According to isotropic Eliashberg theory in r²SCAN, In4MgPd (space group I4/mcm, #140) has an isotropic Eliashberg Tc of 0.9 K.
At the isotropic Eliashberg theory in r²SCAN level, Ir5Si3 (space group R-3m, #166) shows an isotropic Eliashberg Tc of 0.0 K.
According to isotropic Eliashberg theory in PBEsol, TiVC2 (space group R-3m) has an isotropic Eliashberg Tc of 2.5 K.
According to isotropic Eliashberg theory in r²SCAN, Al2Zn (space group P-3m1, #164) has an isotropic Eliashberg Tc of 0.9 K.
At the isotropic Eliashberg theory in PBEsol level, OY (space group Fm-3m, #225) shows an isotropic Eliashberg Tc of 13.1 K.
According to isotropic Eliashberg theory in r²SCAN, Nb5Si3 (space group I4/mcm) has an isotropic Eliashberg Tc of 1.4 K.